Simulation summary

SrPbCrNbO₆ (F4̄3m, cubic)
functional: GGA-PBE
remark: another spin order may be lower
magnetic moment: 3.0 μB/formula unit

Mn₃AsC (Pm3̄m, cubic)
functional: LDA
remark: not the ground state
magnetic moment: 3.56 μB per formula unit

CsRb₂CuO₂ (I4/mmm, tetragonal)
functional: HSE06
net moment per formula unit: 0.00 μB

Cu2ZnSiSe4 (I-4)
functional: HSE06+D3
magnetic moment: 0.00 μB/formula unit

CaCdO₂ (P6₃/mmc, hexagonal)
functional: r²SCANh
net magnetic moment: 0.00 μB per formula unit

MnPt2Ni4 (C2/m)
functional: HSE06
remark: another spin order may be lower
net magnetic moment: 8.30 μB per formula unit

ferroelectric KH₂PO₄
functional: r²SCAN
magnetic moment per formula unit: 0.00 μB

Cs₄Mn₃NiF₁₂ (R3̄m, rhombohedral)
functional: r²SCAN
remark: another spin order may be lower
net moment per formula unit: 7.0 μB

B2 NiMn (Pm-3m)
functional: GGA-PBE
total spin moment per formula unit: 4.30 μB

KSbS2 (C2/c)
functional: HSE06+D3
total magnetic moment: 0.00 μB/formula unit

Mn₅Pd₆Zn (Immm, orthorhombic)
functional: r²SCAN
total magnetic moment: 0.00 μB per formula unit

CuGeO₃ (P2₁/c, monoclinic)
functional: HSE06
remark: doubtful: two programs disagree under PBEsol; other calculations of this phase find no net moment
magnetic moment: 1.0 μB/formula unit

K2BaHf2S6 (C2/m)
functional: r²SCAN
net magnetic moment per formula unit: 0.00 μB

Mn₂VO₅ (C2/c, monoclinic)
functional: r²SCAN+U
net magnetic moment: 0.00 μB/formula unit

NiAsS (Pca2₁, orthorhombic)
functional: r²SCAN
total spin moment per formula unit: 0.7 μB

Ba₂NiVO₆ (P4/mmm, tetragonal)
functional: r²SCAN
remark: another spin order may be lower
net moment: 1.63 μB per formula unit

L12 FePt3 (Pm-3m)
functional: GGA-PBEsol
remark: not the ground state
net magnetic moment: 4.27 μB per formula unit

MgV₂O₆ (C2/c, monoclinic)
functional: r²SCAN+U
magnetic moment: 0.00 μB/formula unit

CoCuAl (F4̄3m, cubic)
functional: GGA-PBE
remark: another spin order may be lower
magnetic moment per formula unit: 0.62 μB

NaAc3GeTe3 (Pm-3m)
functional: r²SCAN+rVV10
total spin moment per formula unit: 0.00 μB

TiTaVO₆ (P4̄2₁m, tetragonal)
functional: r²SCAN
remark: the magnetic order is undecided
total spin moment: 2.00 μB per formula unit

Fe₄Co₂GeSi (P4̄m2, tetragonal)
functional: r²SCAN
net magnetic moment per formula unit: 11.16 μB

Co₂PCl (R3m, rhombohedral)
functional: rev-vdW-DF2
remark: another spin order may be lower
total spin moment: 1.51 μB per formula unit

EuB₂O₃F₂ (P6₃cm, hexagonal)
functional: r²SCAN
remark: the magnetic order is undecided
net magnetic moment per formula unit: 7.00 μB

Cu₁₆SiB₁₅PSe₃₁ (P1, triclinic)
functional: r²SCANh
total magnetic moment: 0.00 μB/formula unit

tetragonal Ruddlesden-Popper Sr₃Hf₂O₇
functional: r²SCAN
magnetic moment per formula unit: 0.00 μB

LiNb2O5(OH) (P1)
functional: r²SCAN+rVV10
net magnetic moment per formula unit: 0.00 μB

Mn(AsF₆)F₂ (C2, monoclinic)
functional: r²SCAN+U+rVV10
total spin moment: 0.00 μB per formula unit

PbBAsO₅ (P3₁, trigonal)
functional: r²SCAN
net moment: 0.00 μB/formula unit

RbSrCeCl₆ (P3̄1c, trigonal)
functional: r²SCAN+U
magnetic moment: 1.00 μB/formula unit

CsAmMo₂O₈ (Pccm, orthorhombic)
functional: r²SCAN
net moment: 0.00 μB per formula unit

Rh3Ga (Pm-3m)
functional: r²SCAN
magnetic moment per formula unit: 0.00 μB